KVO$_{2}$(IO$_{3}$)$_{2}$·H$_{2}$O in P2$_{1}$2$_{1}$2$_{1}$ / r²SCAN / unit cell volume (60 atoms): 846.6 Å³
CdZn$_{2}$Te$_{3}$ in P3m1 / bond-order (force field) / volume of the conventional unit cell (Z = 1): 176.8 Å³ / volume per atom: 29.46 Å³
PtCu in P6$_{3}$/mmc / r²SCAN / unit-cell volume (4 atoms): 54.56 Å³
RhSb in P6$_{3}$/mmc / MACE-MPA-0 (machine-learned potential) / unit cell volume (4 atoms): 78.02 Å³
In$_{3}$Al$_{2}$N$_{5}$ in Cm / PET-OMAD-S (machine-learned potential) / cell volume V: 265.6 Å³ / number of formula units Z: 2
HfSi$_{2}$O$_{6}$ in C222 / rVV10 / volume of the conventional unit cell: 312.0 Å³ / number of atoms in the cell: 18 / volume per atom: 17.33 Å³
LuInTe2 in R3m / GGA-PBEsol / volume of the unit cell (hexagonal axes, Z = 3): 376.6 Å³
vanadium(III) chloride (VCl$_{3}$) in R$\bar{3}$ / vdW-DF3-opt2 / conventional cell volume (hexagonal axes, 24 atoms): 519.4 Å³